RuAl(100) on Cu₃VSe₄(100); r²SCAN+rVV10 (remark: this method failed a lab check: work of separation); work of separation: 2.40 J m-2
PbSe(110) on rhombohedral LaAlO₃(112̄0); r²SCAN+rVV10; work of separation: 0.62 J m-2; minimum atom–atom distance between film and substrate: 2.47 Å; potential step due to the interface dipole: -0.24 eV
Fm-3m RbCl(110) on C2/c Y2SiO5(20-1), fit 2; r²SCAN+rVV10; work of separation: 0.702 J m-2; minimum atom–atom distance between film and substrate: 2.67 Å; potential step due to the interface dipole: -0.419 eV
Mg(0001) on FePt(101); r²SCAN+rVV10; work of separation: 2.70 J m-2; minimum atom–atom distance between film and substrate: 2.54 Å; Φ(Mg) − Φ(FePt): -0.955 eV
LiZnP(110) on Bi₂OS₂(001); r²SCAN+rVV10; work of separation: 0.640 J m-2; minimum atom–atom distance between film and substrate: 2.47 Å; potential step due to the interface dipole: -0.194 eV
P4/mbm Nb3B2(100) on R-3 Pd20Te7(10-11); r²SCAN+rVV10; work of separation: 4.11 J m-2; minimum atom–atom distance between film and substrate: 2.11 Å; Φ(Nb₃B₂) − Φ(Pd₂₀Te₇): -1.39 eV
SrTiO₃(100) on ZnAl₂Se₄(100); r²SCAN+rVV10; work of separation: 0.284 J m-2; minimum atom–atom distance between film and substrate: 3.18 Å; potential step due to the interface dipole: -0.482 eV
Ni(111) on Ta-ended TaN(0001) (tungsten carbide structure); r²SCAN+rVV10; work of separation: 5.78 J m-2; effective work of adhesion min(W_sep, 2γ_metal): 4.94 J m-2; Young's contact angle: 0 °; interfacial distance: 2.15 Å